Simulation summary

[HSE06] AgZnInSe3 (Cm), Sm on Ag's site (remark: further charges may be stable; 4f levels left out): transition level ε(2+/+) measured from the VBM = 0.89 eV, transition level ε(2+/+) measured down from the CBM = 0.06 eV, transition level ε(+/0) measured from the VBM = 0.94 eV, transition level ε(+/0) measured down from the CBM = 0.01 eV
[r²SCAN] cubic SrF2 (Fm-3m): longitudinal acoustic velocity (vL) = 5.32 km s⁻¹, transverse elastic wave velocity = 2.88 km s⁻¹, Debye temperature θD = 378 K; vs experimental value: longitudinal speed of sound = 5.208 km/s (300 K, Hill average of single-crystal elastic constants), transverse speed of sound = 2.857 km/s (fluorite, 298 K, Hill average of single-crystal constants, ultrasonic pulse), Debye temperature = 372.8 K (fluorite, 300 K, from elastic constants, Hill average of single-crystal constants, ultrasonic pulse)
[r²SCAN] tetragonal ScNi2RuC (P4/mmm, No. 123): plasma frequency ωp = 3.69 eV, rms band velocity at the Fermi level = 3.74 ×10⁵ m/s, product of resistivity and mean free path = 14.0 ×10⁻¹⁶ Ω m², minimum plasma frequency = 3.04 eV, ωp,max = 4.73 eV, ρ0λ along the best axis = 8.43 ×10⁻¹⁶ Ω m²
[r2SCAN+rVV10] triclinic C14H15ClO2S (P-1, No. 2): E_above_hull = 193 meV atom⁻¹, cohesion energy = 4.79 eV per atom, density = 1.53 g/cm³
[r²SCAN] cubic Pr3Cu3Sb4 (I-43d, No. 220): average volume per atom = 23.6 Å3/atom
[r2SCAN+U] rhombohedral MgNiGe2O6 (R3, No. 146), temperature: 300, grain: 50: four-phonon contribution to the total scattering rate of heat-carrying phonons at 300 K (BTE, r2SCAN+U) = 2.7 %, phonon mean free path at 50% cumulative lattice thermal conductivity at 300 K (BTE, r2SCAN+U) = 77.1 nm, normalised phonon thermal conductivity κph/κph,bulk at grain size d = 50 nm and T = 300 K (r2SCAN+U) = 41.9 %
[r²SCAN] ScAuAl4Ge2 (R-3m): Ge quadrupolar coupling magnitude = 9.12 MHz, highest Ge NQR frequency = 1.52 MHz
[r²SCAN] hexagonal AgF (P63/mmc, No. 194): average electron effective mass = 0.42 m_0
[PET-OMat-S (machine-learned potential)] orthorhombic In2S (Cmcm, No. 63): softest optical mode frequency at q = 0 (negative if unstable) = 26.26 1/cm
[r2SCAN+U] triclinic Sr3LaFe2Ta2O12 (P1, No. 1): effective hole mass 6° away from the [111] direction = 7.3 m_0, effective hole mass 16° away from the [10−1] direction = 46 m_0
[r²SCAN] monoclinic Ni6Rh2Zn (C2/m, No. 12): C44 = 136 GPa, C55 = 81.7 GPa, C66 = 123 GPa, C15 = 27.6 GPa, C25 = 3.8 GPa, C35 = -30.5 GPa
[PBEsol] rhombohedral GaAl5N5P (R3, No. 146), C_N (site 2 of 3), 1/10 substitution (remark: doubtful: the moment doesn't fit the electron count, so bands are partly filled on this k-mesh): M_tot per cell = 0.670 μB, largest atomic spin magnetic moment = 0.137 μB